Calculated properties

ScAlB3 (R-3m); r2SCAN, quasi-harmonic to first order, at constant pressure, with the electrons' part, if any; constant-pressure heat capacity C_p at 300 K computed with the r2SCAN functional: 84.5 J/(mol K)